a-Si0.52Ca0.29P0.11B0.08O1.725 by r2SCAN+rVV10 (remark: a learned potential made the glass) => average Born effective charge of B 2.24 e, average Born effective charge of Ca 2.35 e, average Born effective charge of O -1.67 e, average Born effective charge of P 3.39 e, average Born effective charge of Si 3.16 e
a-Nb0.37W0.36La0.2Si0.07O2.445 by r2SCAN+rVV10 (remark: a learned potential made the glass) => average Born effective charge of La 4.59 e, average Born effective charge of Nb 5.38 e, average Born effective charge of O -2.05 e, average Born effective charge of Si 3.78 e, average Born effective charge of W 5.04 e
a-Mg0.39Al0.37Hf0.24O1.425 by r2SCAN+rVV10 (remark: a learned potential made the glass) => average Born effective charge of Al 2.73 e, average Born effective charge of Hf 4.44 e, average Born effective charge of Mg 2.06 e, average Born effective charge of O -2.03 e
a-Zr0.54Hf0.27Ti0.19O2 by r2SCAN+rVV10 (remark: a learned potential made the glass) => average Born effective charge of Hf 5.06 e, average Born effective charge of O -2.58 e, average Born effective charge of Ti 4.81 e, average Born effective charge of Zr 5.26 e